DFT results

Crystal & Space group & System & Functional & Result \\
\hline
SnCGe2 & P-4m2 & on the lattice of SnSiGe2 & LDA & electronic DOS in a window of about ±0.2 eV centered on the Fermi energy 0.475 states/eV per atom \\
KNa2LiGe2Si2 & Pnma & - & r2SCAN & E_f -0.20 eV per atom \\